At the r²SCAN level, tetragonal Pd$_5$MnCd$_4$ in P4/mmm (remark: not the ground state) shows a unit-cell volume of 165.3 Å³ and a number of formula units Z of 1.
According to r²SCAN+rVV10, orthorhombic VOF$_3$ (vanadium(V) oxyfluoride) in Cmc2$_1$ has a cell volume (Z = 4) of 240.2 Å³.
According to GGA-PBEsol, tetragonal InPS$_4$ in I-4 has a conventional cell volume (Z = 2) of 285.7 Å³.
According to rev-vdW-DF2, monoclinic SnBa$_2$CsS$_4$Cl in P2$_1$/c has a volume of the unit cell of 1106 Å³ and a number of atoms in the cell of 36.